crystal; symmetry; method; result
PbKAs; #194; DFT-PBEsol; "unit cell volume 202.9 Å³; number of formula units Z 2"
NiLa2; #140; vdW-DF-cx; "cell volume (Z = 4) 304.4 Å³; volume per atom 25.37 Å³"
InAgCs2I6; #123; PET-OMAD-S (machine-learned potential); unit-cell volume (10 atoms) 403.3 Å³
Mn2ZnO3; #119; DFT-r2SCAN; "volume of the unit cell 448.2 Å³; number of atoms in the cell 36"
Zn2PdIr2FeTi2; #115; DFT-PBEsol; "cell volume 108.0 Å³; number of formula units Z 1"
Na3VP2Cl2; Fmm2; PET-OMat-S (machine-learned potential); "conventional cell volume 918.6 Å³; number of formula units Z 4; volume per atom 28.71 Å³"
Pb3Ge5; R3m; DFT-PBEsol; unit cell volume (hexagonal axes, Z = 3) 666.8 Å³
AlScGe; #63; DFT-r2SCAN; unit cell volume (12 atoms) 214.4 Å³
lithium hydride (LiH); #225; DFT-PBE; "volume of the conventional unit cell 63.88 Å³; number of formula units Z 4; volume per atom 7.986 Å³"
Al4Ba; #139; DFT-r2SCAN; "volume of the unit cell 235.8 Å³; number of formula units Z 2"
Cr12SnSi3; Fm-3; HISS; volume of the conventional unit cell (64 atoms) 728.0 Å³
Pb2ZnMg3S4Se2; #1; DFT-r2SCAN; "cell volume 316.6 Å³; number of formula units Z 1"
Sr2BaS3; #71; r2SCAN+rVV10; "volume of the unit cell 348.7 Å³; number of atoms in the cell 12"
Lu2Cu2SrPbS6; Amm2; DFT-r2SCAN; "unit cell volume 504.3 Å³; number of formula units Z 2"
Rh3AgZn4; Im-3m; DFT-r2SCAN; unit cell volume (Z = 2) 218.7 Å³
BiPb2YO6; #225; DFT-PBE; "volume of the unit cell (Z = 4) 633.2 Å³; volume per atom 15.83 Å³"